TlScVCl6 (P-31c) by r2SCAN+U+rVV10 shifted to the HSE06 gap => direct optical absorption onset E_onset at 1 μm⁻¹ 3.27 eV, computed absorption onset energy minus bandgap 0.05 eV, direct optical absorption onset E_onset at 10 μm⁻¹ 3.37 eV, α_direct at λ = 589 nm 0.00 per μm, ideal solar cell efficiency η (thickness L = 0.5 μm, direct absorption) 1.6 %